| Compound | Space group | experimental value | Method | Result |
|---|---|---|---|---|
| potassium cadmium arsenide KCdAs | P-6m2 | - | HSEsol | volume 30 Å³ per atom |
| 400-nm-thick C-containing Ga15In21N36 with a background doping of 1 × 10¹⁷ cm⁻³ | - | - | VASP (PBE) | level above the valence edge 0.3435 eV; log10 of the SRH lifetime -5.65 s; solar efficiency 20.2 % |
| B1 cesium bromide | - | a = 7.23 Å (β, rock-salt); CsBr (phase not stated): density = 4.44 g/cm³ (cubic) | PBEsol | lattice constant a 7.188 Å; density 3.806 g/cm³; mean distance to the nearest neighbour 3.594 Å; mean distance from Cs to its 6 nearest neighbours 3.594 Å |
| selenium | Pm-3m | Se (hexagonal, P3121): band gap = 1.74 eV (300 K) | PBE | calculated band gap 0.0 eV |